Computed values

magnesium vanadium oxide (Mg4VO5) [I4/m, No. 87] was studied in r2SCAN, where its unit-cell volume equals 189.2 Å³ and its number of atoms in the cell equals 20.
Within PBE, PbGeC2 [P63mc, No. 186] is found to have a unit-cell volume of 123.1 Å³ and a number of atoms in the cell of 8.
Within PET-MAD-S 1.6 (machine-learned potential), hafnium zirconium nitride (HfZrN2) [C2/m, No. 12] is found to have a unit-cell volume (16 atoms) of 190.4 Å³.
Ta2Nb3V intermetallic [R-3m, No. 166] was studied in PET-OMAD-S (machine-learned potential), where its unit-cell volume (hexagonal axes, Z = 3) equals 309.6 Å³ and its volume per atom equals 17.20 Å³.
Within PET-OMat-S (machine-learned potential), tantalum manganese silicide (TaMnSi4) [C2/m, No. 12] is found to have a unit-cell volume of 159.1 Å³ and a number of atoms in the cell of 12.
C14H16N4O4Sn [P-1, No. 2] was studied in r2SCAN+rVV10, where its unit-cell volume (Z = 2) equals 756.6 Å³ and its volume per atom equals 9.700 Å³.
Cu2ZnGeS3Te [Cm] was studied in LDA, where its unit-cell volume equals 313.4 Å³ and its number of formula units Z equals 2.
thiospinel CuTi2S4 [Fd-3m] was studied in r2SCAN, where its unit-cell volume (56 atoms) equals 994.6 Å³ and its volume per atom equals 17.76 Å³.
Within PBE, TlBiSeTe [R3m, No. 160] is found to have a unit-cell volume (hexagonal axes, Z = 3) of 403.9 Å³ and a volume per atom of 33.65 Å³.
Nb2Ru5Co intermetallic [Pmmm, No. 47] was studied in r2SCAN, where its unit-cell volume equals 112.8 Å³ and its number of atoms in the cell equals 8.
Within PET-OMAD-S (machine-learned potential), Zn2STe [R3m, No. 160] is found to have a unit-cell volume (hexagonal axes, 12 atoms) of 281.8 Å³ and a volume per atom of 23.49 Å³.
CaSc2O4 [Cmcm] was studied in r2SCAN, where its unit-cell volume (28 atoms) equals 331.2 Å³.
Within HSE06, lithium strontium niobium oxide (LiSr3NbO6) [R-3c, No. 167] is found to have a unit-cell volume (hexagonal axes, 66 atoms) of 926.0 Å³ and a volume per atom of 14.03 Å³.
bismuth antimonide (BiSb2) [P-3m1, No. 164] was studied in r2SCAN+rVV10, where its unit-cell volume equals 388.4 Å³ and its number of atoms in the cell equals 12.
sodium lithium tantalum oxide (NaLiTa2O4) [R3m, No. 160] was studied in r2SCAN, where its unit-cell volume (hexagonal axes) equals 246.0 Å³, its number of atoms in the cell equals 24 and its volume per atom equals 10.25 Å³.
Fe5(PO4)4 [P-1] was studied in r2SCAN+U, where its unit-cell volume equals 287.2 Å³ and its number of formula units Z equals 1.